1. CoNi4 (I4/m): r2SCAN elastic constant (C11) 334 GPa, elastic constant (C12) 160 GPa, elastic constant (C13) 178 GPa, elastic constant (C33) 279 GPa, elastic constant (C44) 151 GPa, elastic constant (C66) 115 GPa
2. monoclinic Sr₆PdN (#12): r²SCAN+rVV10 elastic constant (C11) 46.9 GPa, elastic constant (C12) 12.2 GPa, elastic constant (C13) 17.6 GPa, elastic constant (C22) 28.4 GPa, elastic constant (C23) 7.2 GPa, elastic constant (C33) 43.9 GPa
3. monoclinic ordered Sn₂Se₀.₅S₂.₅ (#12): r²SCAN+rVV10 elastic constant (C44) 24.0 GPa, elastic constant (C55) 8.2 GPa, elastic constant (C66) 22.1 GPa, elastic constant (C15) -9.2 GPa, elastic constant (C25) -10.3 GPa, elastic constant (C35) -13.5 GPa
4. triclinic C₁₄H₁₄N₄O₄ (#2): r²SCAN+rVV10 elastic constant (C44) 12.7 GPa, elastic constant (C55) 20.5 GPa, elastic constant (C66) 23.9 GPa, elastic constant (C14) -14.6 GPa, elastic constant (C15) -20.3 GPa, elastic constant (C16) 22.6 GPa
5. tetragonal TiNbRh₂ (#123): r2SCAN elastic constant (C11) 372 GPa, elastic constant (C12) 111 GPa, elastic constant (C13) 170 GPa, elastic constant (C33) 351 GPa, elastic constant (C44) 91.0 GPa, elastic constant (C66) 51.9 GPa
6. Sr2HfMoO6 (P21/c): r²SCAN+U elastic constant (C11) 274 GPa, elastic constant (C12) 146 GPa, elastic constant (C13) 107 GPa, elastic constant (C22) 270 GPa, elastic constant (C23) 82.7 GPa, elastic constant (C33) 329 GPa
7. monoclinic Sc₂Zr₂N₃ (#12): r2SCAN elastic constant (C44) 133 GPa, elastic constant (C55) 110 GPa, elastic constant (C66) 96.0 GPa, elastic constant (C15) 38.3 GPa, elastic constant (C25) -1.1 GPa, elastic constant (C35) 7.2 GPa
8. orthorhombic Ag₂ScF₅ (#62): r2SCAN elastic constant (C44) 26.8 GPa, elastic constant (C55) 13.5 GPa, elastic constant (C66) 15.1 GPa
9. rhombohedral YInSeS (#160): r²SCAN+rVV10 elastic constant (C11) 72.1 GPa, elastic constant (C12) 22.9 GPa, elastic constant (C13) 19.3 GPa, elastic constant (C33) 56.6 GPa, elastic constant (C44) 13.1 GPa, elastic constant (C14) -1.5 GPa
10. monoclinic Sc₆BiP₂S₃ (#12): r2SCAN elastic constant (C11) 181 GPa, elastic constant (C12) 40.8 GPa, elastic constant (C13) 43.6 GPa, elastic constant (C22) 167 GPa, elastic constant (C23) 64.3 GPa, elastic constant (C33) 161 GPa
11. orthorhombic CaMgIrSn (#36): r2SCAN elastic constant (C11) 125 GPa, elastic constant (C12) 40.4 GPa, elastic constant (C13) 67.4 GPa, elastic constant (C22) 96.2 GPa, elastic constant (C23) 43.4 GPa, elastic constant (C33) 107 GPa
12. monoclinic BaFe₂(SeO₃)₄ (#13): r²SCAN+U elastic constant (C11) 82.2 GPa, elastic constant (C12) 43.8 GPa, elastic constant (C13) 26.3 GPa, elastic constant (C22) 118 GPa, elastic constant (C23) 28.2 GPa, elastic constant (C33) 94.9 GPa
13. trigonal Ba₃ZnTe₂O₉ (#164): r2SCAN elastic constant (C11) 214 GPa, elastic constant (C12) 91.2 GPa, elastic constant (C13) 75.9 GPa, elastic constant (C33) 239 GPa, elastic constant (C44) 53.0 GPa, elastic constant (C14) 20.8 GPa
14. monoclinic Sc₄SnAsTe₂ (#10): r2SCAN elastic constant (C44) 54.9 GPa, elastic constant (C55) 53.9 GPa, elastic constant (C66) 45.0 GPa, elastic constant (C15) -15.8 GPa, elastic constant (C25) 15.8 GPa, elastic constant (C35) 0.1 GPa
15. monoclinic Zr₂V₄Al₃N₃ (#15): r2SCAN elastic constant (C44) 127 GPa, elastic constant (C55) 127 GPa, elastic constant (C66) 131 GPa, elastic constant (C15) -6.1 GPa, elastic constant (C25) -10.2 GPa, elastic constant (C35) 3.3 GPa
16. orthorhombic BaNiTiS₃ (#63): r2SCAN elastic constant (C11) 150 GPa, elastic constant (C12) 49.6 GPa, elastic constant (C13) 27.1 GPa, elastic constant (C22) 126 GPa, elastic constant (C23) 41.0 GPa, elastic constant (C33) 174 GPa